Computed values

* α-AgAlO2: r²SCAN occupation n_4d per Ag atom 9.7, band center ε_4d − E_VBM of occupied Ag states -3.39 eV, occupation n_3p per Al atom 0.7, band center ε_3p − E_VBM of occupied Al states -4.73 eV, occupation n_2p per O atom 5.1, band center ε_2p − E_VBM of occupied O states -3.75 eV
* monoclinic GdH2NO5 in P2_1: LDA (remark: in its own antiferromagnetic order) total magnetic moment per atom 0.00 μB per atom
* tetragonal Ag4Ba2InSn3 in P-4m2, neutral In-on-Ba antisite defect, 30 atoms per supercell: HSEsol electronic density of states near the Fermi level (within about 0.4 eV) 0.428 states/eV per atom
* triclinic BeF6Na2Sn in P1: r²SCAN a-axis hole effective mass 1.2 m_e, hole effective mass at 12° from the normal to the ac plane 4.1 m_e, hole effective mass m_h* at 20° to the [01−1] axis 14 m_e
* scheelite-type O4SiZr: HSE06 lowest Γ-point phonon frequency excluding acoustic modes (imaginary reported as negative) 201.9 cm-1
* orthorhombic AgAlCd2S4 in Ama2: HSE06 length of lattice vector a 7.931 Å, unit-cell parameter b 8.020 Å, unit-cell edge length c 11.84 Å, ρ 4.304 g/cc, average nearest-neighbor distance 2.377 Å, mean interatomic distance between cadmium and its 4 nearest neighbouring atoms 2.534 Å
* tetragonal NbZn6Zr in P4/mmm: r²SCAN (remark: metallic, and in good metals electrons carry most of the heat) κ_e (Wiedemann–Franz, 300 K) 26 W/mK, bulk-to-shear modulus ratio 1.91, longitudinal speed of sound 5.15 km/s, transverse sound velocity 2.86 km/s, Debye velocity 3.19 km/s, θ_Debye 379 K, minimum phonon thermal conductivity 0.97 W/mK
* ottemannite S3Sn2 in Pnma: optB88-vdW ΔH_f -0.49 eV per atom [experimental value: formation enthalpy = -63 kcal/mol (298 K)]
* Mn3Ga in P4mm: r²SCAN unscreened Drude ħω_p 2.98 eV, smallest principal Drude plasma energy ħω_p 2.53 eV, energy of the lowest-lying plasmon 16.51 eV, −ε_1/ε_2 at 633 nm 0.07, α_s (opaque sample) 40 %, visible light transmission (VLT) through a 10 nm film 24 %
* Fm-3m TmN(100) on Pmc21 AlGaN2(100) [wurtzite (11-20)]: r2SCAN+rVV10 interface separation energy 1.20 J m⁻², shortest nearest-neighbour distance across the interface 2.00 Å, dipole potential step across the interface -1.07 eV
* orthorhombic CrFeMgO4 in Imma, T = 600 K: r2SCAN+U frequency ω at which the normalized cumulative κ_L of 100 nm grains reaches 50% 107 cm-1, frequency ω at which the normalized cumulative κ_L of 100 nm grains reaches 90% 288 cm-1
* monoclinic F7SiY in P2_1/c: HSE06 theoretical minimum direct energy gap 10.22 eV, theoretical band gap including spin-orbit coupling 10.22 eV
* orthorhombic BNaO5U in Pbcm, (0 1 0) facet, O-terminated, with U beneath, from the bulk band edges: HSE06 surface ionisation energy 7.67 eV
* tetragonal GaKS4Sn in I-4, biaxially strained by +0.75% in the (001) plane: PBEsol lowest Γ-point phonon frequency excluding acoustic modes (imaginary reported as negative) 67.79 cm-1, average high-frequency dielectric constant 4.897, directionally averaged long-wavelength refractive index 2.213, birefringence Δn (n_e − n_o) -0.063
* sudovikovite (PtSe2), neutral Se-on-Pt antisite defect, 27 atoms per supercell: PBEsol (remark: doubtful) electronic density of states near the Fermi level (within about 0.4 eV) 0.279 states/eV per atom
* NaCuZrS3 in Cmcm, Nb on Zr's site, in the growth that favours it most: r2SCAN with HSE06 band edges E_form (E_F at midgap) 0.66 eV
* Nb3WMn4 in Pmmm: r²SCAN reflectivity (450 nm) 60 %, reflectivity (550 nm) 64 %, reflectivity (633 nm) 64 %, reflectivity (650 nm) 63 %
* orthorhombic IrLuO4 in Pnnm: HSE06 theoretical VBM–CBM gap 1.98 eV
* orthorhombic Ba3Sn3Zn2 in Cmcm: r²SCAN volume 31.6 Å^3/atom
* P6/mmm LaCu2(0001) on R-3m GeSb2Te4(0001): r2SCAN+rVV10 (remark: this method failed a lab check: work of separation) interface separation energy 1.60 J m⁻²
* C2H3InO5 in I-42d: r2SCAN+rVV10 shear modulus 10.1 GPa, modulus of elasticity 28.0 GPa, negative ratio of transverse to axial strain 0.38, ρ 3.17 g/cc, bulk modulus (K) 38.9 GPa, universal anisotropy index A^U 7.7
* orthorhombic BPt in Cmcm, keeping the NiB lattice: PET-OMat-S (machine-learned potential) (remark: without LO-TO splitting) ω_max(Γ) 853 cm-1
* monoclinic Ga4Ir2Sc3 in C2/m, (0 0 1) facet, 13.9 Å slab: PBEsol surface energy 1.52 J m⁻²
* FrSnP in P63mc: r2SCAN+rVV10 shifted to the HSE06 gap long-wavelength index of refraction 3.10, ε_inf 9.62, 589 nm refractive index 3.67, optical anisotropy Δn in the long-wavelength limit 0.099, birefringence Δn at 589 nm 0.728, E_onset (direct absorption, α = 1/μm) 0.80 eV
* Pd8Ga2Te in Immm: r²SCAN interband part of Im ε(ω) at a photon energy of 3 eV 9.4, interband part of Im ε(ω) at a photon energy of 5 eV 6.2
* tetragonal Mg4Pd15Ta in P4/mmm: r²SCAN volume 15.2 Å^3/atom
* tetragonal CaLa4Mg5 in P4/mmm: r²SCAN shear modulus 19.4 GPa, modulus of elasticity 48.3 GPa, negative ratio of transverse to axial strain 0.25, ρ 3.77 g/cc, bulk modulus (K) 31.5 GPa, universal anisotropy index A^U 2.7
* GaAs0.4375P0.5625/In0.1875Ga0.8125As0.9375P0.0625 on GaAs(001): HSE06 + SOC ΔE_c (In0.1875Ga0.8125As0.9375P0.0625 relative to GaAs0.4375P0.5625) -0.397 eV, ΔE_v (GaAs0.4375P0.5625 relative to In0.1875Ga0.8125As0.9375P0.0625) -0.204 eV, theoretical E_g(GaAs0.4375P0.5625) 1.711 eV, theoretical E_g(In0.1875Ga0.8125As0.9375P0.0625) 1.110 eV
* Li2ZnRhF8 in Cmmm: r²SCAN energy above the ground-state hull 37 meV atom⁻¹, atomization energy per atom 3.85 eV per atom, ρ 4.17 g/cc
* orthorhombic Ge4Ni4Zr3 in Immm, holes: HSE06 + SOC S at carrier concentration 1e+18 cm⁻³ and T = 900 K 20 μV K⁻¹, S at carrier concentration 1e+19 cm⁻³ and T = 900 K 20 μV K⁻¹, S at carrier concentration 1e+20 cm⁻³ and T = 900 K 21 μV K⁻¹, S at carrier concentration 1e+21 cm⁻³ and T = 900 K 26 μV K⁻¹
* orthorhombic S4Sr2V in Pnn2: r2SCAN+rVV10 Sr root mean square displacement (1D RMSD) at 0 K 0.050 Å, V root mean square displacement (1D RMSD) at 0 K 0.045 Å, S root mean square displacement (1D RMSD) at 0 K 0.057 Å
* rhombohedral Mg3Zr2 in R-3m, biaxially strained by +1% in the (0001) plane: HSE06 electronic density of states near the Fermi level (within about 0.2 eV) 0.367 states/eV per atom, E_strain 2.120 meV atom⁻¹, half-trace of the in-plane stress tensor (compression negative) 1.425 GPa